First-principles data

Compound; Symmetry; System; Method; Remark; Result
LaPd4Cu2Al; R-3m; -; DFT (r2SCAN); -; "reflectivity for light of wavelength 450 nm 49 %; reflectivity for light of wavelength 550 nm 55 %; reflectivity for light of wavelength 633 nm 60 %; reflectivity for light of wavelength 650 nm 62 %"
Ca-Pt-Zn compound CaPt2Zn9; I41/amd, tetragonal; -; DFT (r2SCAN); -; "density of states at the Fermi energy including spin-orbit interaction 0.49 per eV per atom; cohesive energy E_c including the spin-orbit interaction 2.54 eV per atom"
gadolinium copper germanide (GdCuGe); P63/mmc, hexagonal; -; DFT (r2SCAN); metallic, and in good metals electrons carry most of the heat; "ratio of bulk modulus to shear modulus 1.60; longitudinal sound velocity v_L 4.55 km s⁻¹; v_t 2.66 km s⁻¹; average sound velocity 2.95 km s⁻¹; Debye temperature 326 K; minimum phonon thermal conductivity 0.76 W/(m·K)"
Mg5ZnO6; C2/m; (111) surface, ending in Mg2O2 over MgZnO2, from the bulk band edges; hybrid DFT (HSE06); -; surface ionization potential (IP) 5.97 eV